DFT results

When tetragonal PrSF(001) on top of tetragonal calcium peroxide (001) is calculated with r2SCAN+rVV10 with HSE06 band edges (remark: 4f levels left out), the valence band lineup (film measured from the substrate) is 1.16 eV and the conduction band lineup (film measured from the substrate) is -1.87 eV.
When R-3 La4Ti3O12(0001) on P63/mmc WSe2(0001) is calculated with r2SCAN+rVV10 with HSE06 band edges, the valence band lineup (film measured from the substrate) is -1.56 eV and the conduction band lineup (film measured from the substrate) is 1.52 eV.
When hexagonal tungsten diselenide (0001) on top of rhombohedral cadmium cyanamide (01-12) is calculated with r2SCAN+rVV10 with HSE06 band edges, the valence band lineup (film measured from the substrate) is 0.53 eV and the conduction band lineup (film measured from the substrate) is -1.65 eV.
When Pnma LaScO3(100) on P-43m Cu3NbS4(110) is calculated with r2SCAN+rVV10 with HSE06 band edges, the valence band lineup (film measured from the substrate) is -1.56 eV and the conduction band lineup (film measured from the substrate) is 1.70 eV.
When monoclinic Ba$_{3}$P$_{14}$(010) on top of tetragonal Ca$_{4}$As$_{2}$O(001) is calculated with r2SCAN+rVV10 with HSE06 band edges, the valence band lineup (film measured from the substrate) is -0.914 eV and the conduction band lineup (film measured from the substrate) is -0.338 eV.
When monoclinic lutetium niobate (010) on top of orthorhombic disilicon dinitride oxide (110) is calculated with r2SCAN+rVV10 with HSE06 band edges, the valence band lineup (film measured from the substrate) is -1.93 eV and the conduction band lineup (film measured from the substrate) is -3.38 eV.
When cubic lithium bromide (110) on top of monoclinic arsenic trisulfide (010) is calculated with r2SCAN+rVV10 with HSE06 band edges, the valence band lineup (film measured from the substrate) is -0.86 eV and the conduction band lineup (film measured from the substrate) is 2.57 eV.
We ran r2SCAN+rVV10 with HSE06 band edges on P63/m LaBr3(10-10) on P4mm BaTiO3(210) and found that its valence band lineup (film measured from the substrate) is 0.773 eV and its conduction band lineup (film measured from the substrate) is 1.89 eV.
When tetragonal germanium dioxide (101) on top of monoclinic lanthanum disilicate (001) is calculated with r2SCAN+rVV10 with HSE06 band edges, the valence band lineup (film measured from the substrate) is -0.28 eV and the conduction band lineup (film measured from the substrate) is -3.47 eV.
When orthorhombic magnesium germanium nitride (010) on top of hexagonal molybdenum diselenide (0001) is calculated with r2SCAN+rVV10 with HSE06 band edges, the valence band lineup (film measured from the substrate) is -1.19 eV and the conduction band lineup (film measured from the substrate) is 1.58 eV.
When cubic Mg$_{3}$NF$_{3}$(100) on top of tetragonal SrTiN$_{2}$(001) is calculated with r2SCAN+rVV10 with HSE06 band edges, the valence band lineup (film measured from the substrate) is -1.35 eV and the conduction band lineup (film measured from the substrate) is 2.21 eV.
When R-3 BaSnF6(10-10) on F-43m BN(100) is calculated with r2SCAN+rVV10 with HSE06 band edges, the valence band lineup (film measured from the substrate) is -5.02 eV and the conduction band lineup (film measured from the substrate) is -3.06 eV.
We ran r2SCAN+rVV10 with HSE06 band edges on cubic SrN$_{2}$O$_{6}$(100) on top of rhombohedral magnesium titanate (10-14) and found that its valence band lineup (film measured from the substrate) is -0.96 eV and its conduction band lineup (film measured from the substrate) is -0.45 eV.
When tetragonal KInTe$_{2}$(110) on top of trigonal Mg$_{3}$Nb$_{6}$O$_{11}$(10-10) is calculated with r2SCAN+rVV10 with HSE06 band edges, the valence band lineup (film measured from the substrate) is -0.66 eV and the conduction band lineup (film measured from the substrate) is -0.23 eV.
When P-4m2 AlInAs2(100) [zincblende (110)] on F-43m InAs(110) is calculated with r2SCAN+rVV10 (remark: not checked against measurements), the valence band lineup (film measured from the substrate) is -0.20 eV and the conduction band lineup (film measured from the substrate) is 0.90 eV.
We ran r2SCAN+rVV10 with dielectric-dependent hybrid r2SCAN band edges on tetragonal cadmium silicon arsenide (110) on top of tetragonal cadmium germanium arsenide (110) (remark: not checked against measurements) and found that its valence band lineup (film measured from the substrate) is -0.25 eV and its conduction band lineup (film measured from the substrate) is 0.83 eV.
We ran r2SCAN+rVV10 with HSE06 band edges on trigonal SrMg$_{2}$Sb$_{2}$(10-11) on top of hexagonal beryllium oxide (11-20) and found that its valence band lineup (film measured from the substrate) is 5.22 eV and its conduction band lineup (film measured from the substrate) is -3.08 eV.
When cubic gallium antimonide (100) on top of α-Mg$_{3}$Sb$_{2}$(10-11) is calculated with r2SCAN+rVV10 with HSE06 band edges, the valence band lineup (film measured from the substrate) is 0.20 eV and the conduction band lineup (film measured from the substrate) is 0.30 eV.
We ran r2SCAN+rVV10 on tetragonal AlInAs$_{2}$(001) [zincblende (100)] on top of tetragonal zinc tin arsenide (100), coincidence cell 3 (remark: not checked against measurements) and found that its valence band lineup (film measured from the substrate) is -0.39 eV and its conduction band lineup (film measured from the substrate) is 0.46 eV.
When orthorhombic AlGaN$_{2}$(010) [wurtzite (10-10)] on top of trigonal SrZn$_{2}$P$_{2}$(10-11) is calculated with r2SCAN+rVV10 with HSE06 band edges, the valence band lineup (film measured from the substrate) is -1.92 eV and the conduction band lineup (film measured from the substrate) is 1.02 eV.
When cubic cesium lead fluoride (100) on top of trigonal lanthanum oxysulfide (0001) is calculated with r2SCAN+rVV10 with HSE06 band edges, the valence band lineup (film measured from the substrate) is 0.65 eV.
We ran r2SCAN+rVV10 with HSE06 band edges on I41/amd ThSiO4(100) on I-42d CuGaS2(101) and found that its valence band lineup (film measured from the substrate) is -3.05 eV and its conduction band lineup (film measured from the substrate) is 1.57 eV.
When R-3 MgTiO3(01-12) on Pnma NaMgF3(010) is calculated with r2SCAN+rVV10 with HSE06 band edges, the valence band lineup (film measured from the substrate) is 2.03 eV and the conduction band lineup (film measured from the substrate) is -2.32 eV.
When Fm-3m PbSe(100) on Fm-3m CaO(100), fit 2 is calculated with r2SCAN+rVV10 with HSE06 band edges, the valence band lineup (film measured from the substrate) is 1.68 eV and the conduction band lineup (film measured from the substrate) is -3.32 eV.
We ran r2SCAN+rVV10 with HSE06 band edges on Fm-3m SnTe(110) on R-3 CaSnO3(10-14) and found that its valence band lineup (film measured from the substrate) is 3.51 eV and its conduction band lineup (film measured from the substrate) is -1.04 eV.
We ran r2SCAN+rVV10 with HSE06 band edges on tetragonal hafnium oxide (100) on top of cubic cadmium sulfide (110) and found that its valence band lineup (film measured from the substrate) is -1.42 eV and its conduction band lineup (film measured from the substrate) is 2.77 eV.
We ran r2SCAN+rVV10 with HSE06 band edges on cubic boron phosphide (110) on top of cubic hafnium oxide (110), coincidence cell 3 and found that its valence band lineup (film measured from the substrate) is 3.53 eV and its conduction band lineup (film measured from the substrate) is 0.0439 eV.
We ran r2SCAN+rVV10 with HSE06 band edges on δ-ZnCl$_{2}$(010) on top of cubic potassium chloride (100) and found that its valence band lineup (film measured from the substrate) is 0.693 eV and its conduction band lineup (film measured from the substrate) is -0.334 eV.
When orthorhombic SrSi$_{6}$N$_{8}$(010) on top of rhombohedral alumina(01-12), coincidence cell 2 is calculated with r2SCAN+rVV10 with HSE06 band edges, the valence band lineup (film measured from the substrate) is 2.98 eV and the conduction band lineup (film measured from the substrate) is -0.772 eV.
When F-43m CdTe(110) on P-4m2 HgCdTe2(100) [zincblende (110)], fit 2 is calculated with r2SCAN+rVV10 with dielectric-dependent hybrid r2SCAN band edges (remark: not checked against measurements), the valence band lineup (film measured from the substrate) is -0.35 eV and the conduction band lineup (film measured from the substrate) is 0.77 eV.
When cubic aluminum arsenide (111)A on top of cubic cadmium sulfide (111)B, coincidence cell 3 is calculated with r2SCAN+rVV10 with dielectric-dependent hybrid r2SCAN band edges (remark: not checked against measurements), the valence band lineup (film measured from the substrate) is 0.90 eV and the conduction band lineup (film measured from the substrate) is 0.53 eV.
We ran r2SCAN+rVV10 with HSE06 band edges on P63mc CdS(11-20) on I222 Ag2BaSnS4(001) and found that its valence band lineup (film measured from the substrate) is -1.35 eV and its conduction band lineup (film measured from the substrate) is -0.477 eV.